| Crystal | Symmetry | Functional | Reflectance (450 nm) [%] | Reflectance (550 nm) [%] | Reflectance (633 nm) [%] | Reflectance (650 nm) [%] |
|---|---|---|---|---|---|---|
| AlInAg2 | #25 | r2SCAN meta-GGA | 72 | 75 | 78 | 78 |